Simulation summary

## Al4N3P (space group Cm)
LAK results
median optical excitation energy: 7.718 eV

## magnesium lanthanum tantalum oxide Mg2LaTaO6 (space group R-3)
DFT-PBEsol results
median optical excitation energy: 8.091 eV

## HF (hydrogen fluoride) (space group Fm-3m), at 1.5 GPa
DFT (LDA) results
median optical excitation energy: 7.819 eV

## Ba3ZnAs2O (space group P4/mmm), at 1 GPa
DFT-PBEsol results
median optical excitation energy: 3.399 eV

## Na6S2O9 (space group I4/mmm)
MS-B86bl results
remark: doubtful: the cell isn't fully relaxed
median optical excitation energy: 11.86 eV

## ordered MgSn0.5Si0.5As2 (space group I-4), biaxial ε_∥ = -2%, (100) plane
mTASK results
median optical excitation energy: 5.498 eV

## SrO (space group P63/mmc)
HSE06+BSE results
median optical excitation energy: 7.861 eV

## beta-silver bismuth diselenide, at 1.5 GPa
MN12-L results
median optical excitation energy: 2.670 eV

## RbNiO6I (space group P312)
DFT-r2SCAN results
remark: doubtful: two programs disagree under PBEsol
median optical excitation energy: 4.146 eV

## SrPbBaBN3 (space group I4/mmm)
DFT-HSE06 results
median optical excitation energy: 4.681 eV

## CaSbO3 (space group R-3), on the lattice of CaBiO3
r2SCAN+D3(BJ) results
median optical excitation energy: 5.862 eV

## SrSnO3 (strontium tin oxide) (space group Imma), +2% (100) biaxial strain, out-of-plane dimension fixed
DFT-PBEsol results
median optical excitation energy: 7.715 eV
ΔE vs. the undeformed cell: 11.14 meV/atom
avg. in-plane stress (+ = tension): 6.750 GPa

## CO (carbon monoxide) (space group Pnma), at 0.5 GPa
evGW0@PBEsol results
remark: doubtful: the result may owe much to the strain of another method's geometry
median optical excitation energy: 17.12 eV

## Hf2SnS5Se (space group P3m1)
r2SCAN+rVV10 results
median optical excitation energy: 5.199 eV

## AuRhO2 (space group R-3m)
DFT-r2SCAN results
remark: doubtful: two programs disagree under PBEsol
median optical excitation energy: 3.487 eV